We ran r2SCAN on Y₂RuAlC (yttrium ruthenium aluminum carbide) (space group P4/mmm) and found that its average Bader charge of Y is 1.63 e, its average Bader charge of Ru is -0.65 e, its average Bader charge of Al is -1.06 e and its average Bader charge of C is -1.56 e. We ran r2SCAN+rVV10 on glassy As₈Ge₄₇Se₄₅ (remark: a learned potential made the glass) and found that its density is 4.79 g/cc. We ran r2SCAN with hybrid band edges on InAs covered by a-Zr₀.₉Sc₀.₁O₁.₉₅ (remark: a learned potential made the glass; this method failed its lab check) and found that its conduction-band offset (insulator minus the semiconductor) is 2.881 eV and its valence-band offset (semiconductor minus the insulator) is 2.504 eV. We ran r2SCAN on BaAu₁₀Bi intermetallic (space group Pmmm) and found that its dNN(Au–Au) is 2.77 angstrom, its Au–Bi nearest-neighbor distance is 3.13 angstrom and its Ba–Au nearest-neighbor distance is 3.37 angstrom. When ZnSn₃Sb₄ (zinc tin antimonide) (space group R3m) is calculated with r2SCAN+rVV10, the Bader volume averaged over Zn sites is 18.9 Å^3, the Bader volume averaged over Sn sites is 33.8 Å^3 and the Bader volume averaged over Sb sites is 39.8 Å^3. We ran r2SCAN+rVV10 on AmOBr3 (space group C2/m) and found that its theoretical energy gap Eg in the insulating spin channel is 2.82 eV. When Ba₂CuAu₃Al₄ intermetallic (space group P4̄m2) is calculated with r2SCAN, the ε″ (interband, 0.5 eV) is 86, the ε″ (interband, 0.75 eV) is 43, the ε″ (interband, 1 eV) is 32, the ε″ (interband, 1.25 eV) is 31, the ε″ (interband, 1.5 eV) is 26 and the ε″ (interband, 2 eV) is 16. When CaSnCl₄ (calcium tin chloride) (space group C2/m) is calculated with r2SCAN+rVV10 (remark: without LO-TO splitting), the highest Γ-point phonon frequency is 250 cm^-1. We ran r2SCAN+rVV10 on TlPaOBr₄ (space group C2/m) and found that its hole eff. mass (3° from ab-plane normal) is 1.2 mₑ, its hole effective mass at 3 degrees from the crystallographic a direction is 3.0 mₑ and its hole effective mass along the b axis is 3.3 mₑ. We ran r2SCAN on Co2GeS4 (space group I-4) and found that its magnetic moment per atom is 0.00 Bohr magnetons per atom. We ran r2SCAN on Si(111) with a Sc₅Si₃ overlayer, with segregated La and found that its energy per unit interface area is 0.48 J m-2. When Ca₂Ir₂Zn intermetallic (space group Immm) is calculated with r2SCAN, the magnitude of the Ir spin magnetic moment with spin-orbit coupling is 0.16 Bohr magnetons. When NbAu2 on Ge(001) is calculated with r2SCAN, the energy per unit interface area is 0.99 J m-2. When YbNi₅Si₃ (ytterbium nickel silicide) (space group Pnma) is calculated with r2SCAN, the magnetic moment per atom is 0.00 Bohr magnetons per atom. When PrCuSb₂ (praseodymium copper antimonide) (space group P4/nmm) is calculated with r2SCAN, the absorption cross section per particle volume (C_abs/V) for a small sphere immersed in water, 400 to 700 nm is 13 μm²/μm³ and the absorption cross section per particle volume (C_abs/V) for a small sphere immersed in water, 700 to 1350 nm is 6.3 μm²/μm³. When Y₂Pd₆Ge (yttrium palladium germanide) (space group P3̄m1) is calculated with r2SCAN, the ε″ (interband, 3 eV) is 14 and the ε″ (interband, 5 eV) is 6.6. We ran r2SCAN on Ba₂Sr₂Ca₂H₇Cl₄F (space group Pmm2) and found that its volume per atom is 18.8 Å^3/atom. When the InGaSb (In fraction 0.1875)/In₀.₀₆₂₅Al₀.₅Ga₀.₄₃₇₅As₀.₃₁₂₅Sb₀.₆₈₇₅ heterojunction on a (001) GaSb substrate is calculated with HSE06 with spin–orbit coupling, the conduction-band offset (second layer minus the first layer) is 0.179 eV, the valence-band offset (first layer minus the second layer) is 0.368 eV, the theoretical Eg(first layer) is 0.425 eV and the theoretical Eg(second layer) is 0.972 eV. When PuRuAsH₂ (space group Cmcm) is calculated with r2SCAN, the electric field gradient Vzz at Ru is -9.75 ×10²¹ V/m², the Ru quadrupolar asymmetry parameter ηQ is 0.97, the absolute value of the nuclear quadrupole coupling constant of ruthenium is 108 MHz, the position of the highest-frequency peak in the ruthenium NQR spectrum is 28.8 MHz, the electric field gradient Vzz at As is -8.77 ×10²¹ V/m² and the As quadrupolar asymmetry parameter ηQ is 0.88. We ran HSE06 on TlMnScS₃ (thallium manganese scandium sulfide) (space group Cmcm) and found that its theoretical E_gap is 2.38 eV. We ran r2SCAN on Ni3ScO6 (space group R-3) and found that its volume per atom is 9.3 Å^3/atom. We ran r2SCAN on Ga₈C₃N₄ (space group R3̄m) and found that its formation enthalpy is -0.06 eV atom⁻¹. We ran r2SCAN+rVV10 on CaLa₂YSb₄ (calcium lanthanum yttrium antimonide) (space group P2/m) and found that its C11 is 81.2 GPa, its C12 is 31.7 GPa, its C13 is 45.4 GPa, its C22 is 85.2 GPa, its C23 is 46.1 GPa and its C33 is 70.8 GPa. When a substitutional Fe impurity at the Ga site in ordered AgGaTe₁.₅Se₀.₅ (space group C2) is calculated with r2SCAN+rVV10 with HSE06 band edges, the no. of unpaired e⁻ (charge 0) is 5 and the no. of unpaired e⁻ (charge -1) is 4. When Y₂NiPt₃Ga₂ intermetallic (space group P3m1) is calculated with r2SCAN, the absorption cross section per particle volume (C_abs/V) for a small sphere immersed in water, 400 to 700 nm is 23 μm²/μm³ and the absorption cross section per particle volume (C_abs/V) for a small sphere immersed in water, 700 to 1350 nm is 5.6 μm²/μm³. We ran r2SCAN on K₃Zn₂HF₆ (space group I4/mmm) and found that its Bader volume averaged over K sites is 18.5 Å^3, its Bader volume averaged over Zn sites is 9.1 Å^3, its Bader volume averaged over H sites is 8.3 Å^3 and its Bader volume averaged over F sites is 14.5 Å^3. We ran MS2 on CaAg₂ intermetallic (space group P6/mmm) and found that its power reflection coefficient at 589 nm is 70.31 %, its real part of the complex refractive index at 589 nm is 1.713, its k (589 nm) is 3.965, its real part of the complex refractive index at 193 nm is 0.941 and its k (193 nm) is 1.333. When V3IrPt2 (space group P4/mmm) is calculated with r2SCAN, the volume per atom is 14.0 Å^3/atom. When S on O's site in alpha-TeO2 (space group P41212) (in the growth that favours it most) is calculated with r2SCAN with HSE06 band edges (remark: further charges may be stable), the formation energy at the VBM for charge state +4 is -3.30 eV, the formation energy at the VBM for charge state +2 is -0.44 eV, the formation energy at the VBM for charge state 0 is 2.21 eV, the formation energy at the VBM for charge state -1 is 6.03 eV and the formation energy at the VBM for charge state -2 is 8.71 eV. When TiVS₂ (titanium vanadium sulfide) (space group P3̄1m) is calculated with PBEsol, the formation enthalpy is -1.31 eV atom⁻¹. We ran r2SCAN on PtSi₂O₆ (space group P1̄) and found that its magnetic moment per atom is 0.00 Bohr magnetons per atom. When Au₂CdTe₂ (gold cadmium telluride) (space group P2₁/m) is calculated with r2SCAN, the theoretical E_gap is 0.00 eV.